Mg2ZnS3 (Cc), missing S atom (V(S)), site 4a at 0.38 0.08 0.13, in the growth that favours it most
functional: r²SCAN with HSE06 band edges
formation energy for EF in the middle of the band gap: 2.23 eV

γ-BIBO (P21/c), H interstitial (H(i)), in the growth that favours it most
functional: r²SCAN with HSE06 band edges
formation energy for EF in the middle of the band gap: 0.76 eV

BaP8 (P-1), C incorporated on the P sublattice (C(P)), site 2i at 0.1 0.73 0.96, in the growth that favours it most
functional: r²SCAN with HSE06 band edges
formation energy for EF in the middle of the band gap: 1.68 eV

MgSnAsP (I212121), As antisite on the P site (As(P)), in the growth that favours it most
functional: r²SCAN+rVV10 with HSE06 band edges
formation energy for EF in the middle of the band gap: -0.05 eV

Ag2SeO3 (P21/c), Li on Ag's site, site 4e at 0.22 0.75 0.1, in equilibrium with the phases into which the crystal would decompose
functional: r²SCAN with HSE06 band edges
formation energy for EF in the middle of the band gap: 0.23 eV

K3Ge(OH)S3·H2O (P-1), Sb incorporated on the Ge sublattice (Sb(Ge)), in equilibrium with the phases into which the crystal would decompose
functional: r²SCAN with HSE06 band edges
remark: further charges may be stable
formation energy for EF in the middle of the band gap: 1.53 eV

barium zirconium oxide (BaZrO3) (R-3c), missing O atom (V(O)), in the growth that favours it most
functional: r²SCAN with HSE06 band edges
remark: further charges may be stable
formation energy for EF in the middle of the band gap: -1.79 eV

2H-zinc monoselenide, Li incorporated on the Zn sublattice (Li(Zn)), in the growth that favours it most
functional: r²SCAN with HSE06 band edges
formation energy for EF in the middle of the band gap: -0.08 eV